[DD-RSH-CAM] wurtzite beryllium telluride, interstitial beryllium: double donor level (2+/+) above Ev = 1.39 eV, double donor level (2+/+) below Ec = 1.76 eV, donor level (+/0) above Ev = 1.77 eV, donor level (+/0) below Ec = 1.38 eV, acceptor level (0/−) above Ev = 2.29 eV, acceptor level (0/−) below Ec = 0.86 eV
[r2SCAN with HSE06 band edges] Ag2 Be1 Se4 Si1 [I-4], phosphorus at the silicon position: donor level (+/0) above Ev = 1.47 eV, donor level (+/0) below Ec = 0.97 eV, acceptor level (0/−) above Ev = 1.75 eV, acceptor level (0/−) below Ec = 0.69 eV
[HSE] barium aluminum sulfide (BaAl4S7) [Pmn2_1], interstitial aluminum (remark: further charges may be stable): triple donor level (3+/2+) above Ev = 1.17 eV, triple donor level (3+/2+) below Ec = 2.99 eV, double donor level (2+/+) above Ev = 1.99 eV, double donor level (2+/+) below Ec = 2.17 eV
[DD-RSH-CAM] trigonal tellurium, tellurium vacancy: acceptor level (0/−) above Ev = 0.04 eV, acceptor level (0/−) below Ec = 0.41 eV, double acceptor level (−/2−) above Ev = 0.23 eV, double acceptor level (−/2−) below Ec = 0.22 eV
[r2SCAN with HSE06 band edges] PTO [C2/c], titanium-on-lead antisite: double donor level (2+/+) above Ev = 2.99 eV, double donor level (2+/+) below Ec = 0.86 eV, donor level (+/0) above Ev = 3.25 eV, donor level (+/0) below Ec = 0.60 eV, acceptor level (0/−) above Ev = 3.45 eV, acceptor level (0/−) below Ec = 0.40 eV
[HSE] Bi2 Cl1 Er1 O4 [P4/mmm], fluorine at the oxygen position (remark: 4f levels left out): donor level (+/0) above Ev = 2.45 eV, donor level (+/0) below Ec = 0.00 eV
[r2SCAN with HSE06 band edges] calcium pyroantimonate [Imma], missing oxygen atom, site 8h at 0 0.09 0.27 (remark: further charges may be stable): transition level (2+/0) above Ev = 2.40 eV, transition level (2+/0) below Ec = 1.38 eV
[r2SCAN with HSE06 band edges] bismuth triborate [Pca2_1], lead at the bismuth position: acceptor level (0/−) above Ev = 1.26 eV, acceptor level (0/−) below Ec = 4.12 eV